## monoclinic HfO2 (space group P21/c), C on O's site next to interstitial Li
r2SCAN meta-GGA results
binding energy (positive if they attract) (C_O(0) + Li_i(+1) → C_O–Li_i(+1)): 0.36 eV
binding energy (positive if they attract) (C_O(-1) + Li_i(+1) → C_O–Li_i(0)): 0.66 eV
binding energy (positive if they attract) (C_O(-2) + Li_i(+1) → C_O–Li_i(-1)): 0.78 eV

## triclinic NpPbAg2I8 (space group P-1)
r2SCAN+U results
energy above hull: 34 meV/atom
density: 5.51 g/cm³

## PtIrCaSi$_2$ (space group No. 119)
r2SCAN meta-GGA results
bulk modulus: 150 GPa

## In$_3$CuPt$_2$La$_3$ (space group No. 189)
r2SCAN meta-GGA results
resistivity rise at 300 K: 0.34 % per K
resistivity at 77 K: 8.6 μΩ cm
resistivity of 8nm wire along best of three axes at 300 K: 28 μΩ cm
current weighted mean free path at 300 K: 5.5 nm
Drude lifetime at 300 K: 9.7 fs
electronic thermal conductivity by Wiedemann Franz at 300 K: 18 W/(m K)

## RhRuCaAs$_2$ (space group No. 119)
HSE06 hybrid DFT results
elastic constant C33: 121.5 GPa
elastic constant C44: 53.46 GPa
Poisson's ratio (Hill average): 0.257
longitudinal speed of sound in a polycrystal: 5.109 km/s
transverse speed of sound in a polycrystal: 2.921 km/s
elastic Debye temperature: 370.9 K

## Cr(110) coating on B-terminated TiB$_2$(0001) (aluminium diboride type)
r2SCAN+rVV10 results
work of separation: 5.16 J/m²
work of adhesion (at most twice the metal's surface energy): 5.16 J/m²
spacing: 1.72 Å

## LuIrO4 (space group Cmmm), no spin
r2SCAN meta-GGA results
formation energy: -2.02 eV per atom

## tetragonal NbP(001)/monoclinic AlGa$_3$N$_4$(010) [wurtzite (11-20)] interface
r2SCAN+rVV10 results
shortest distance across: 2.20 Å

## Rh$_3$Pu (111) surface (space group No. 221), d$_{slab}$ = 4.5 Å
SCAN+rVV10 results
remark: doubtful: it includes the strain energy of another functional's geometry
surface energy: 2.29 J/m²

## Zn2GaO2N (space group Cmc21), N vacancy, in equilibrium with the phases into which the crystal would decompose
r2SCAN with HSE06 band edges results
remark: further charges may be stable
formation energy with Fermi level in mid gap: 0.73 eV

## AsS$_2$ (space group No. 4), S 2p core level, reference: 2H-TaS2, in space group 194
r2SCAN meta-GGA results
binding energy from the valence band top: 161.64 eV
binding energy shift: 0.83 eV
initial state part of the shift: 0.42 eV
screening part of the shift: 0.41 eV

## silver metaphosphate (space group No. 14), Ag-site Sr
HSE06 hybrid DFT results
transition level above valence band (+1/-1): 3.11 eV
transition level below conduction band (+1/-1): 0.71 eV

## amorphous Y$_{0.4}$O$_{0.6}$, holes trapped by the film itself
HSE06 hybrid DFT results
remark: this method missed its lab check; a learned potential made the glass
standard deviation over sites of the vertical level above valence band (charge +1 to 0): 0.39 eV

## MnCeSbO (space group No. 129)
r2SCAN meta-GGA results
energy above hull: 0.0 meV/atom
cohesive energy: 5.11 eV/atom
density: 6.56 g/cm³
formation energy with spin-orbit coupling: -1.960 eV/atom

## La$_4$PS$_3$ (space group No. 139)
vdW-DF3-opt1 results
density of states within about 0.4 eV of the Fermi level: 0.458 states/eV per atom

## orthorhombic barium disilicide, Si-site Re (site 2 of 3), 1 out of 16
EV93 results
remark: doubtful: the moment doesn't fit the electron count, so bands are partly filled on this k-mesh
net spin moment of the cell: 1.383 μB
largest spin moment on one atom: 0.956 μB

## (C$_2$H$_{10}$N$_2$)Br$_2$ (space group No. 12)
r2SCAN+rVV10 results
gap slope with pressure: 92.1 meV/GPa
calculated gap slope with log volume: -1.72 eV
calculated least direct gap slope with log volume: -1.01 eV
hydrostatic bulk modulus: 18.6 GPa

## Cu$_6$Ge (21-37) surface (space group No. 166)
r2SCAN meta-GGA results
work function: 4.66 eV

## PdCa$_2$BaO$_5$ (space group No. 71)
r2SCAN + spin-orbit coupling results
remark: The undoped crystal's own electrons and holes change the coefficient by 10 μV/K or more up to 10²⁰ per cm³ at 300 K, up to 10²¹ at 600 K and up to 10²¹ at 900 K, and the second set's often at heavier doping and lower temperature too. Those values, of which some even have their sign reversed, hang on the overlap, and on giving electrons and holes the same relaxation time. r2SCAN can close a real gap. HSE06 gives these bands a gap of 1.29 eV
undoped carriers of each sign (300 K): 5e+19 per cm³
undoped carriers of each sign (600 K): 1.5e+20 per cm³
undoped carriers of each sign (900 K): 3e+20 per cm³

## Ni$_4$SnZr (space group No. 216), at a pressure of 2.5 GPa
r2SCAN meta-GGA results
remark: without LO-TO splitting
highest zone-center phonon: 359 cm⁻¹

## Be$_3$ZnSe$_4$ (space group No. 215)
the Wannier-Mott model (on r2SCAN's masses and permittivity) results
remark: by the Wannier-Mott model
calculated binding energy of the exciton that the optical gap counts: 0.08 eV

## Au$_2$Pt$_8$Ni (space group No. 12)
r2SCAN + spin-orbit coupling results
spin magnetisation: 0.17 T

## In$_2$PAs (space group No. 156)
DFT (PBEsol) results
lowest optical phonon at the zone centre (negative if imaginary): 28.91 cm⁻¹

## WCl4 (space group C2/m)
r2SCAN meta-GGA results
formation energy: -1.04 eV per atom
experimental value: formation enthalpy -443.1 kJ/mol (298 K)

## SnRhAcO$_6$ (space group No. 163)
r2SCAN meta-GGA results
magnetic moment: 0.22 μB per atom

## zircon-type terbium(III) arsenate
r2SCAN meta-GGA results
strongest infrared line: 791 cm-1
strongest infrared line's intensity: 1649 km/mol
total infrared intensity: 3935 km/mol
highest polar longitudinal frequency: 935 cm-1

## AlGaFe$_2$ (space group No. 123)
r2SCAN meta-GGA results
shear modulus: 80.7 GPa
Young's modulus: 203 GPa
Poisson ratio: 0.26
density: 6.77 g/cm³
hydrostatic bulk modulus: 141 GPa
universal anisotropy index: 1.5

## MoCuSbO$_6$ (space group No. 102)
r2SCAN+U results
density: 6.32 g/cm³

## BaCaZr2O6 (space group Imm2)
diffusion Monte Carlo on cohesion (with LDA's fixed nodes, against r2SCAN) results
correction by diffusion Monte Carlo to the cohesive energy: -0.09 eV per atom

## wurtzite BeO (space group P63mc), B on Be's site next to interstitial H
HSE06 hybrid DFT results
remark: B_Be–H_i(-4) may not be converged; shallow levels aren't counted
lowest stable charge: -4 e

## PtSnS$_4$ (space group No. 156), 1/1 SL
r2SCAN+D3(BJ) results
formation energy: -0.53 eV per atom

## Sn5AsTe4 (space group I4)
r2SCAN+rVV10 results
absorption of a small sphere in water (400 to 700 nm): 8.4 μm²/μm³
absorption of a small sphere in water (700 to 1350 nm): 1.2 μm²/μm³